tetragonal Sr2LaRh4Sn3 (space group P-4m2, tetragonal)
functional: r²SCAN
Fermi-level density of states g(EF) in the presence of SOC: 0.48 per eV per atom